langasite-type NbAl₃Ca₃Si₂O₁₄ by DFT (r2SCAN) -> bulk over shear modulus 2.23, longitudinal sound speed 7.18 km/s, transverse sound speed 3.80 km/s, mean sound speed 4.25 km/s, Debye temperature 555 K, minimum lattice thermal conductivity 1.6 W/(m K)
CaMnPH (space group P4/nmm) by DFT (r2SCAN) -> bulk over shear modulus 1.32, longitudinal sound speed 5.75 km/s, transverse sound speed 3.53 km/s, mean sound speed 3.90 km/s, Debye temperature 462 K, minimum lattice thermal conductivity 1.1 W/(m K)
Zr₆O₁₁ (space group Pmm2) by DFT (r2SCAN) -> bulk over shear modulus 2.99, longitudinal sound speed 6.49 km/s, transverse sound speed 3.12 km/s, mean sound speed 3.51 km/s, Debye temperature 458 K, minimum lattice thermal conductivity 1.4 W/(m K)
Pd₇GeSb₂ (space group I4/mmm) by DFT (r2SCAN) (remark: metallic, and in good metals electrons carry most of the heat) -> bulk over shear modulus 3.04, longitudinal sound speed 4.56 km/s, transverse sound speed 2.18 km/s, mean sound speed 2.45 km/s, Debye temperature 282 K, minimum lattice thermal conductivity 0.74 W/(m K)
Al₅PtRh₄ (space group P4/mmm) by DFT (r2SCAN) (remark: metallic, and in good metals electrons carry most of the heat) -> bulk over shear modulus 3.44, longitudinal sound speed 5.69 km/s, transverse sound speed 2.60 km/s, mean sound speed 2.93 km/s, Debye temperature 367 K, minimum lattice thermal conductivity 1.1 W/(m K)
Pd₂Ba₆Ge (space group Fmmm) by r2SCAN+rVV10 (remark: metallic, and in good metals electrons carry most of the heat) -> bulk over shear modulus 2.04, longitudinal sound speed 2.40 km/s, transverse sound speed 1.31 km/s, mean sound speed 1.46 km/s, Debye temperature 126 K, minimum lattice thermal conductivity 0.24 W/(m K)
Pt₄RhNb (space group Cmmm) by DFT (r2SCAN) (remark: metallic, and in good metals electrons carry most of the heat) -> bulk over shear modulus 2.61, longitudinal sound speed 4.73 km/s, transverse sound speed 2.38 km/s, mean sound speed 2.67 km/s, Debye temperature 321 K, minimum lattice thermal conductivity 0.86 W/(m K)
NdAuSb (space group P63/mmc) by DFT (r2SCAN) (remark: metallic, and in good metals electrons carry most of the heat) -> bulk over shear modulus 1.98, longitudinal sound speed 3.58 km/s, transverse sound speed 1.97 km/s, mean sound speed 2.19 km/s, Debye temperature 221 K, minimum lattice thermal conductivity 0.48 W/(m K)
TcK₂F₆ (space group P3̄m1) by DFT (r2SCAN) -> bulk over shear modulus 2.02, longitudinal sound speed 3.90 km/s, transverse sound speed 2.13 km/s, mean sound speed 2.38 km/s, Debye temperature 288 K, minimum lattice thermal conductivity 0.75 W/(m K)
Ca4In3 (space group R-3) by DFT (r2SCAN) (remark: metallic, and in good metals electrons carry most of the heat) -> bulk over shear modulus 1.59, longitudinal sound speed 3.96 km/s, transverse sound speed 2.32 km/s, mean sound speed 2.57 km/s, Debye temperature 247 K, minimum lattice thermal conductivity 0.50 W/(m K)
InSr₂S₄ (space group P1̄) by r2SCAN+rVV10 -> bulk over shear modulus 2.07, longitudinal sound speed 4.15 km/s, transverse sound speed 2.25 km/s, mean sound speed 2.51 km/s, Debye temperature 255 K, minimum lattice thermal conductivity 0.56 W/(m K)
MoCo3Ga2 (space group P4/mmm) by DFT (r2SCAN) (remark: metallic, and in good metals electrons carry most of the heat) -> bulk over shear modulus 1.77, longitudinal sound speed 5.70 km/s, transverse sound speed 3.23 km/s, mean sound speed 3.60 km/s, Debye temperature 465 K, minimum lattice thermal conductivity 1.3 W/(m K)